Calculated properties

r²SCAN+rVV10 run on I6Li2Zr in R-3, No. 148 finished: ab-plane effective electron mass = 1.7 m_e, electron effective mass along the c axis = 8.9 m_e
r²SCAN+rVV10 run on C8H18F6O6P2S2 in R-3m finished: ab-plane effective electron mass = 5.8 m_e, electron effective mass along the c axis = 3.0 m_e
r²SCAN+rVV10 run on C4H17N2O12P3Zn2 in Pc, No. 7 finished: electron m* (∥ b) = 0.72 m_e, effective electron mass at 18° to the [101] direction = 1.0 m_e, effective electron mass at 2° to the [10−1] direction = 1.2 m_e
r²SCAN+rVV10 run on C4H8F4O2Te in C2/c, No. 15 finished: effective mass of electrons at an angle of 21° to the normal of the ab plane = 14 m_e, [10−1]-direction electron mass = 17 m_e, electron m* (∥ b) = 50 m_e